r2SCAN+rVV10 run on TaOF3 (Immm) finished: formation energy per atom = -3.34 eV per atom
r2SCAN+rVV10 run on ScMg2Sn (#139) finished: formation energy per atom = -0.27 eV per atom
r2SCAN+rVV10 run on Ca4La2Bi3O2 (#139) finished: formation energy per atom = -1.91 eV per atom
DFT (r2SCAN) run on Zr2PdSi2 (C2/m) finished: formation energy per atom = -0.99 eV per atom